monoclinic Cs3Rb2NpS6 (C2/m) was studied in r²SCAN+rVV10, where its theoretical band gap Eg equals 0.63 eV.